Simulation summary

PbSn2Cl6 (space group P21/c, #14)
functional: r2SCAN+rVV10
electrons per atom (filled shells, Cl 3p): 5.4
band centre from the valence band top (filled shells, Cl 3p): -2.22 eV

Tm4Os7Ge6 (space group Im-3m, #229)
functional: r2SCAN
electrons per atom (filled shells, Tm 5d): 2.2
band centre from the Fermi level (filled shells, Tm 5d): -3.11 eV
electrons per atom (filled shells, Os 5d): 7.1
band centre from the Fermi level (filled shells, Os 5d): -2.40 eV
electrons per atom (filled shells, Ge 4s): 1.3
band centre from the Fermi level (filled shells, Ge 4s): -9.17 eV

BiTaO4 (space group C2/c, #15)
functional: r2SCAN
electrons per atom (filled shells, O 2p): 4.9
band centre from the valence band top (filled shells, O 2p): -2.74 eV

ScFeGe2 (space group Pbam)
functional: r2SCAN
electrons per atom (filled shells, Sc 3d): 2.0
band centre from the Fermi level (filled shells, Sc 3d): -2.21 eV
electrons per atom (filled shells, Fe 3d): 6.8
band centre from the Fermi level (filled shells, Fe 3d): -2.58 eV
electrons per atom (filled shells, Ge 4s): 1.4
band centre from the Fermi level (filled shells, Ge 4s): -8.89 eV

Ac2Ni2I (space group P-6m2)
functional: r2SCAN+rVV10
electrons per atom (filled shells, Ac 6d): 2.3
band centre from the Fermi level (filled shells, Ac 6d): -2.54 eV
electrons per atom (filled shells, Ac 5f): 0.4
band centre from the Fermi level (filled shells, Ac 5f): -2.54 eV
electrons per atom (filled shells, Ni 3d): 8.8
band centre from the Fermi level (filled shells, Ni 3d): -1.87 eV

Na4MnSbO6 (space group P1, #1)
functional: r2SCAN+U
electrons per atom (filled shells, Mn 3d): 4.9
band centre from the valence band top (filled shells, Mn 3d): -3.74 eV
electrons per atom (filled shells, Sb 5s): 0.7
band centre from the valence band top (filled shells, Sb 5s): -8.43 eV
electrons per atom (filled shells, Sb 5p): 1.1
band centre from the valence band top (filled shells, Sb 5p): -5.19 eV

Ti6Fe5Ni (space group Cmmm, #65)
functional: r2SCAN
electrons per atom (filled shells, Ti 3d): 2.9
band centre from the Fermi level (filled shells, Ti 3d): -2.19 eV
electrons per atom (filled shells, Fe 3d): 6.9
band centre from the Fermi level (filled shells, Fe 3d): -1.94 eV
electrons per atom (filled shells, Ni 3d): 8.7
band centre from the Fermi level (filled shells, Ni 3d): -2.87 eV

PbLu2Se4 (space group Pnma, #62)
functional: r2SCAN+rVV10
electrons per atom (filled shells, Pb 6s): 2.0
band centre from the valence band top (filled shells, Pb 6s): -7.18 eV
electrons per atom (filled shells, Pb 6p): 1.5
electrons per atom (filled shells, Lu 5d): 1.9
electrons per atom (filled shells, Lu 4f): 14
band centre from the valence band top (filled shells, Lu 4f): -4.31 eV

PbNiPuO6 (space group P-31c)
functional: r2SCAN+U
electrons per atom (filled shells, Pu 6d): 1.6
band centre from the valence band top (filled shells, Pu 6d): -3.93 eV
electrons per atom (filled shells, Pu 5f): 4.7
band centre from the valence band top (filled shells, Pu 5f): -1.96 eV
electrons per atom (filled shells, O 2p): 4.7
band centre from the valence band top (filled shells, O 2p): -2.72 eV

Li2CdSnBr6 (space group R3)
functional: r2SCAN+rVV10
electrons per atom (filled shells, Cd 4d): 10
band centre from the valence band top (filled shells, Cd 4d): -7.96 eV
electrons per atom (filled shells, Sn 5s): 2.0
band centre from the valence band top (filled shells, Sn 5s): -4.80 eV
electrons per atom (filled shells, Sn 5p): 1.4
electrons per atom (filled shells, Br 4p): 5.6

La2SiO5 (space group P21/c)
functional: r2SCAN
electrons per atom (filled shells, O 2p): 4.9
band centre from the valence band top (filled shells, O 2p): -1.91 eV

La3NiSn3Ge2 (space group P-62m, #189)
functional: r2SCAN
electrons per atom (filled shells, La 5d): 2.2
band centre from the Fermi level (filled shells, La 5d): -2.51 eV
electrons per atom (filled shells, La 4f): 0.2
band centre from the Fermi level (filled shells, La 4f): -1.66 eV
electrons per atom (filled shells, Ni 3d): 8.9
band centre from the Fermi level (filled shells, Ni 3d): -1.78 eV

Y4AgSeS2 (space group P2/m, #10)
functional: r2SCAN
electrons per atom (filled shells, Ag 4d): 9.7
band centre from the Fermi level (filled shells, Ag 4d): -5.61 eV
electrons per atom (filled shells, Y 4d): 2.2
band centre from the Fermi level (filled shells, Y 4d): -3.06 eV
electrons per atom (filled shells, Se 4p): 4.6
band centre from the Fermi level (filled shells, Se 4p): -4.74 eV

K3AuO2 (space group P42/mnm, #136)
functional: r2SCAN
electrons per atom (filled shells, K 3p): 5.9
band centre from the valence band top (filled shells, K 3p): -13.64 eV
electrons per atom (filled shells, Au 5d): 9.4
band centre from the valence band top (filled shells, Au 5d): -3.24 eV
electrons per atom (filled shells, O 2p): 5.2
band centre from the valence band top (filled shells, O 2p): -1.75 eV

Ti5RuZn4 (space group P4/mmm, #123)
functional: r2SCAN
electrons per atom (filled shells, Ti 3d): 3.1
band centre from the Fermi level (filled shells, Ti 3d): -1.66 eV
electrons per atom (filled shells, Ru 4d): 7.4
band centre from the Fermi level (filled shells, Ru 4d): -3.07 eV
electrons per atom (filled shells, Zn 3d): 9.9
band centre from the Fermi level (filled shells, Zn 3d): -7.35 eV

K2LaNpO6 (space group Fm-3m, #225)
functional: r2SCAN
electrons per atom (filled shells, Np 6d): 1.8
band centre from the valence band top (filled shells, Np 6d): -2.96 eV
electrons per atom (filled shells, Np 5f): 3.5
band centre from the valence band top (filled shells, Np 5f): -1.90 eV
electrons per atom (filled shells, O 2p): 4.6
band centre from the valence band top (filled shells, O 2p): -1.73 eV

PdCu8 (space group I4/mmm, #139)
functional: r2SCAN
electrons per atom (filled shells, Pd 4d): 9.5
band centre from the Fermi level (filled shells, Pd 4d): -3.18 eV
electrons per atom (filled shells, Cu 3d): 9.8
band centre from the Fermi level (filled shells, Cu 3d): -2.84 eV

AuSb2As (space group Cm, #8)
functional: r2SCAN
electrons per atom (filled shells, Au 5d): 9.6
band centre from the Fermi level (filled shells, Au 5d): -4.91 eV
electrons per atom (filled shells, Sb 5s): 1.8
band centre from the Fermi level (filled shells, Sb 5s): -9.17 eV
electrons per atom (filled shells, Sb 5p): 3.1
band centre from the Fermi level (filled shells, Sb 5p): -3.44 eV

Pd6Bi (space group R-3m, #166)
functional: r2SCAN
electrons per atom (filled shells, Pd 4d): 9.3
band centre from the Fermi level (filled shells, Pd 4d): -2.46 eV
electrons per atom (filled shells, Bi 6s): 1.7
band centre from the Fermi level (filled shells, Bi 6s): -11.60 eV
electrons per atom (filled shells, Bi 6p): 3.0
band centre from the Fermi level (filled shells, Bi 6p): -4.47 eV

Ca8AuIn2 (space group C2/m, #12)
functional: r2SCAN
electrons per atom (filled shells, Au 5d): 9.8
band centre from the Fermi level (filled shells, Au 5d): -4.53 eV
electrons per atom (filled shells, In 5s): 1.7
band centre from the Fermi level (filled shells, In 5s): -5.16 eV
electrons per atom (filled shells, In 5p): 3.9
band centre from the Fermi level (filled shells, In 5p): -1.09 eV

Fe2ZrIn (space group Pmma)
functional: r2SCAN
electrons per atom (filled shells, Fe 3d): 6.8
band centre from the Fermi level (filled shells, Fe 3d): -2.51 eV
electrons per atom (filled shells, Zr 4d): 3.1
band centre from the Fermi level (filled shells, Zr 4d): -2.12 eV
electrons per atom (filled shells, In 5s): 1.2
band centre from the Fermi level (filled shells, In 5s): -6.38 eV

MgRhGa (space group I4mm, #107)
functional: r2SCAN
electrons per atom (filled shells, Rh 4d): 8.6
band centre from the Fermi level (filled shells, Rh 4d): -2.66 eV
electrons per atom (filled shells, Ga 4s): 1.3
band centre from the Fermi level (filled shells, Ga 4s): -6.89 eV
electrons per atom (filled shells, Ga 4p): 2.5
band centre from the Fermi level (filled shells, Ga 4p): -3.49 eV

PdCu4Au3 (space group Pmma)
functional: r2SCAN
electrons per atom (filled shells, Pd 4d): 9.5
band centre from the Fermi level (filled shells, Pd 4d): -2.68 eV
electrons per atom (filled shells, Cu 3d): 9.8
band centre from the Fermi level (filled shells, Cu 3d): -2.43 eV
electrons per atom (filled shells, Au 5d): 9.7
band centre from the Fermi level (filled shells, Au 5d): -4.83 eV

Ca4Al3CrSiBO14 (space group P1, #1)
functional: r2SCAN+U
electrons per atom (filled shells, Al 3p): 0.7
band centre from the valence band top (filled shells, Al 3p): -4.55 eV
electrons per atom (filled shells, Cr 3d): 4.0
band centre from the valence band top (filled shells, Cr 3d): -3.56 eV
electrons per atom (filled shells, Si 3p): 0.9
band centre from the valence band top (filled shells, Si 3p): -5.57 eV

Nb2V4Si3C3 (space group C2/c)
functional: r2SCAN
electrons per atom (filled shells, C 2p): 3.2
band centre from the Fermi level (filled shells, C 2p): -4.72 eV

VMnCo4Si2 (space group R-3m, #166)
functional: r2SCAN
electrons per atom (filled shells, V 3d): 4.0
band centre from the Fermi level (filled shells, V 3d): -2.83 eV
electrons per atom (filled shells, Mn 3d): 5.8
band centre from the Fermi level (filled shells, Mn 3d): -2.76 eV
electrons per atom (filled shells, Co 3d): 7.9
band centre from the Fermi level (filled shells, Co 3d): -2.62 eV

Sc3Ag4Ge2Si2 (space group Immm, #71)
functional: r2SCAN
electrons per atom (filled shells, Sc 3d): 1.9
band centre from the Fermi level (filled shells, Sc 3d): -2.04 eV
electrons per atom (filled shells, Ag 4d): 9.7
band centre from the Fermi level (filled shells, Ag 4d): -5.90 eV
electrons per atom (filled shells, Ge 4s): 1.4
band centre from the Fermi level (filled shells, Ge 4s): -9.13 eV

La4CoSn8 (space group Pmm2)
functional: r2SCAN
electrons per atom (filled shells, La 5d): 2.2
band centre from the Fermi level (filled shells, La 5d): -1.87 eV
electrons per atom (filled shells, La 4f): 0.1
band centre from the Fermi level (filled shells, La 4f): -1.27 eV
electrons per atom (filled shells, Co 3d): 7.9
band centre from the Fermi level (filled shells, Co 3d): -1.95 eV

La3Mn2N6 (space group I4/mmm, #139)
functional: r2SCAN
electrons per atom (filled shells, N 2p): 4.0
band centre from the Fermi level (filled shells, N 2p): -2.71 eV

Pt2AgIn (space group P4/mmm, #123)
functional: r2SCAN
electrons per atom (filled shells, In 5p): 2.1
band centre from the Fermi level (filled shells, In 5p): -4.49 eV

ZnS2O6·6H2O (space group P-1, #2)
functional: r2SCAN+rVV10
electrons per atom (filled shells, Zn 3d): 10
band centre from the valence band top (filled shells, Zn 3d): -2.87 eV
electrons per atom (filled shells, H 1s): 0.3
band centre from the valence band top (filled shells, H 1s): -6.70 eV
electrons per atom (filled shells, S 3p): 1.8
band centre from the valence band top (filled shells, S 3p): -6.46 eV

LaRh2Ga2 (space group I4/mmm, #139)
functional: r2SCAN
electrons per atom (filled shells, Ga 4s): 1.1
band centre from the Fermi level (filled shells, Ga 4s): -6.94 eV
electrons per atom (filled shells, Ga 4p): 2.1
band centre from the Fermi level (filled shells, Ga 4p): -2.80 eV